| compound | symmetry | case | functional | remark | result | measured |
|---|---|---|---|---|---|---|
| 8H-SiC | P63mc | Nb substituting for Si (site 2 of 4), 4.17% Nb | TM | - | computed maximum gap around the Fermi energy 1.529 eV; computed energy of the lowest unoccupied state relative to the highest occupied state 0.000 eV | undoped SiC (8H, P63mc): band gap 2.86 eV (indirect, exciton gap) |
| half-Heusler TiIrAs | - | - | evGW0@r²SCAN | - | computed maximum gap around the Fermi energy 0.887 eV; computed energy of the lowest unoccupied state relative to the highest occupied state 0.887 eV | - |
| wurtzite zinc(II) oxide | P6_3mc, No. 186 | Mo_Zn, site fraction 1/18 | DFT-PBEsol | - | computed maximum gap around the Fermi energy 0.780 eV; computed energy of the lowest unoccupied state relative to the highest occupied state 0.000 eV | undoped ZnO (P63mc): band gap 3.2 eV (bulk) |
| Ba5Ta4O15 | P-3m1 | Sc substituting for Ba (site 1 of 3), 1 in 5 | r²SCAN+rVV10 | - | computed maximum gap around the Fermi energy 3.663 eV; computed energy of the lowest unoccupied state relative to the highest occupied state 0.000 eV | undoped Ba5Ta4O15 (hexagonal layered perovskite, P-3m1): optical gap 3.97 eV (powder, 298 K, UV-vis diffuse reflectance) |
| rhombohedral Al7NAs6 | R3, No. 146 | - | hybrid DFT (HSE06) | - | computed maximum gap around the Fermi energy 2.009 eV; computed energy of the lowest unoccupied state relative to the highest occupied state 2.009 eV | - |
| monoclinic Al3B2As5 | Cm, No. 8 | - | DFT-PBEsol | - | computed maximum gap around the Fermi energy 0.577 eV; computed energy of the lowest unoccupied state relative to the highest occupied state 0.577 eV | - |
| NaCl-type cadmium sulphide | - | Sn_S, site fraction 1/16 | r²SCANh | doubtful: the moment doesn't fit the electron count, so bands are partly filled on this k-mesh | computed maximum gap around the Fermi energy 0.768 eV; computed energy of the lowest unoccupied state relative to the highest occupied state 0.000 eV; total magnetic moment per cell 0.512 μB; maximum atom-resolved spin moment 0.126 μB | undoped CdS (hexagonal (greenockite)): band gap 2.42 eV (direct) |
| tetragonal CdHg2ZnTe4 | P-4m2, No. 115 | neutral V_Te (next to 2 Hg and 2 Zn), 32-atom host supercell | HSE03 | - | computed maximum gap around the Fermi energy 0.872 eV; computed energy of the lowest unoccupied state relative to the highest occupied state 0.872 eV | - |
| trigonal Sc3In3Al2N8 | P3m1, No. 156 | - | hybrid DFT (HSE06) | - | computed maximum gap around the Fermi energy 2.796 eV; computed energy of the lowest unoccupied state relative to the highest occupied state 2.796 eV | - |
| Cu3NbSeTe3 | R3m | Cl substituting for Se, 1 in 4 | EV93 | - | computed maximum gap around the Fermi energy 0.947 eV; computed energy of the lowest unoccupied state relative to the highest occupied state 0.000 eV | - |
| tetragonal Sc6GaN7 | I4/mmm, No. 139 | Mg_Sc (site 1 of 3), Mg doping level: 8.33% | r²SCAN+D3(BJ)-ATM+SOC | - | computed maximum gap around the Fermi energy 0.428 eV; computed energy of the lowest unoccupied state relative to the highest occupied state 0.000 eV | - |
| TiSn3S6Se2 | P-3m1 | neutral S interstitial, 36-atom cell | HSE06+D3(BJ) | - | computed maximum gap around the Fermi energy 0.792 eV; computed energy of the lowest unoccupied state relative to the highest occupied state 0.792 eV | - |
| hexagonal Zn3S2Te | P6_3mc, No. 186 | Se_Te, site fraction 1/6 | hybrid DFT (HSE06) | - | computed maximum gap around the Fermi energy 1.238 eV; computed energy of the lowest unoccupied state relative to the highest occupied state 1.238 eV | - |
| trigonal SrIr2P2 | P3_2, No. 145 | Ru_Ir (site 1 of 2), site fraction 1/18 | DFT (r2SCAN) | - | computed maximum gap around the Fermi energy 0.371 eV; computed energy of the lowest unoccupied state relative to the highest occupied state 0.000 eV | - |
| monoclinic In2GaAl4P7 | Cm, No. 8 | - | hybrid DFT (HSE06) | - | computed maximum gap around the Fermi energy 2.167 eV; computed energy of the lowest unoccupied state relative to the highest occupied state 2.167 eV | - |
| monoclinic HfPt3S8 | C2/m, No. 12 | Al_Pt (site 2 of 2), site fraction 1/9 | HSE06+D3(BJ) | - | computed maximum gap around the Fermi energy 1.211 eV; computed energy of the lowest unoccupied state relative to the highest occupied state 0.000 eV | - |